First-principles data

According to DFT-HSE06, Cr2SnTeO8 (Cmmm) has a volume of the unit cell of 258.5 Å³, a number of formula units Z of 2 and a volume per atom of 10.77 Å³.
According to DFT-r2SCAN, K2LiScI5Br (Cm) has a unit cell volume of 736.8 Å³ and a number of atoms in the cell of 20.